Calculated properties

1. CaCu2O4 [Pmna, no. 53], T = 600 K: DFT-r2SCAN median mean free path of heat-carrying phonons 11 nm, median heat-carrier speed 3.1 km/s, κ-weighted median phonon relaxation time 3.8 ps